Formula; Symmetry; Case; Theory; Mean distance to the closest neighbouring atom [Å]; Slab thickness between the outermost nuclei [Å]; Separation of the closest pair of atoms [Å]
HfAuAl; P6_3/mmc, no. 194; (11-20) surface, 6.7 Å thin film; DFT (r2SCAN); 2.698; 4.788; 2.539